{"compound": "Cs5As3O10", "space_group": "P41212", "method": "DFT (r2SCAN)", "magnetic moment [μB per atom]": 0.00}
{"compound": "Ti3Hf", "space_group": "P63/mmc", "method": "DFT (r2SCAN)", "average DOS within approximately ±0.4 eV of the Fermi level [states/eV per atom]": 1.090}